DFT results

vdW-DF-cx gives Al₂BeO₄ (Pnma, no. 62) an elastic stiffness coefficient c33 of 494 GPa, an elastic stiffness coefficient c44 of 138 GPa and an elastic stiffness coefficient c66 of 140 GPa.
DFT (r2SCAN) predicts that I₂LiO₈V (P2₁/c, no. 14) has a pressure derivative of the band gap of -61.9 meV/GPa, a calculated volumetric deformation potential of the energy gap of 2.57 eV, a calculated dE_g^dir/d ln V of 2.50 eV and a B of 41.5 GPa.